Task: estimate the r2SCAN+rVV10 result for BaSrAg2Bi2 [#164].
Answer: shear modulus 26.9 GPa, Young's modulus 66.5 GPa, Poisson ratio 0.24, density 7.67 g/cm³, hydrostatic bulk modulus 38.4 GPa and universal anisotropy index 0.60

Task: estimate the r2SCAN result for B at infinite dilution in TaV2C [#63].
Answer: heat of solution of B on C's site -1.79 eV, heat of solution of B on C's site at saturation 0.09 eV and change of volume by one atom of B on C's site 2.5 Å³

Q: What does vdW-DF-cx give for Y3In2Te6 [R-3m]?
A: The magnetic moment is 0.00 μB per atom.

Q: What does r2SCAN+rVV10 give for C7H3NO6U [#19]?
A: The electrons per atom (filled shells, U 6d) is 1.7, the band centre from the valence band top (filled shells, U 6d) is -3.09 eV, the electrons per atom (filled shells, U 5f) is 2.6, the band centre from the valence band top (filled shells, U 5f) is -1.27 eV, the electrons per atom (filled shells, C 2p) is 2.5 and the band centre from the valence band top (filled shells, C 2p) is -4.70 eV.

Q: What does r2SCAN shifted to the HSE06 gap give for BaLa2Sc2O7 [#136]?
A: The refractive index at long wavelengths is 2.02, the electronic permittivity is 4.09, the refractive index at 589 nm is 2.06, the birefringence at long wavelengths is 0.007, the birefringence at 589 nm is 0.006 and the Abbe number is 39.

Q: What does r2SCAN give for Ba2Ir5B4 [Fmmm]?
A: The unscreened plasma energy of free electrons is 3.22 eV, the least unscreened plasma energy over polarisations is 3.02 eV, the lowest plasmon is 13.47 eV, the sunlight absorbed by an opaque piece is 52 %, the daylight through a 10 nm film is 29 % and the width of hyperbolic range is 0.00 eV.

Task: estimate the r2SCAN result for Ca2NiFeN2 [#47].
Answer: magnetic moment 0.00 μB per atom

Task: estimate the r2SCAN result for Mg2HfZn3 [#123].
Answer: elastic constant (C11) 110 GPa, elastic constant (C12) 65.4 GPa, elastic constant (C13) 54.2 GPa, elastic constant (C33) 102 GPa, elastic constant (C44) 73.5 GPa and elastic constant (C66) 61.8 GPa

Q: What does r2SCAN, from the optical spectrum give for Sr3Hg2 [#127]?
A: The plasma energy of the free electrons is 2.96 eV.

Task: estimate the r2SCAN result for InGaF6 [#148].
Answer: lowest optical phonon at the zone centre (negative if imaginary) 134.4 cm⁻¹, mean electronic relative permittivity 2.240, long-wavelength refractive index (mean over directions) 1.497 and birefringence (extraordinary less ordinary index) 0.012

Task: estimate the r2SCAN result for LiC2O2 [C2/m].
Answer: mean Bader charge (Li) 0.91 e, mean Bader charge (C) 0.88 e and mean Bader charge (O) -1.33 e

Q: What does HSE06 give for Mn4BeSn7 [Immm] (middle pair)?
A: The density of states within about 0.4 eV of the Fermi level is 0.406 states/eV per atom, the spin polarisation near the Fermi level is -31.66 %, the net spin moment of the cell is 26.5 μB and the largest spin moment on one atom is 3.689 μB.

Task: estimate the r2SCANh result for CaThN2 [#166] (remark: without LO-TO splitting).
Answer: highest zone-center phonon 520 cm⁻¹

Q: What does r2SCAN give for Sc2Pt2InAl3 [#8]?
A: The states at the Fermi level is 0.37 per eV per atom.

Q: What does r2SCAN give for the point defect V_Si (q = 0) in chalcopyrite MgSiP2 (Si-rich) (remark: ends as P on Si's site beside a vacancy of P)?
A: The change of net moment is 0.0 μB.

Task: estimate the r2SCAN+rVV10 result for Cs3AcU2Te6 [#12].
Answer: effective density of valence states at 300 K 7.6e+20 per cm³, distance to the next valence band of its spin 0.00 eV and distance to the valence top of the other spin 1.52 eV